Calculations on YCo in Cmcm (-1% uniaxial strain along [100]) with r²SCAN yield a longest Y bond length in the first coordination shell of 3.100 Å and an average strain perpendicular to the loading direction of 0.409 %.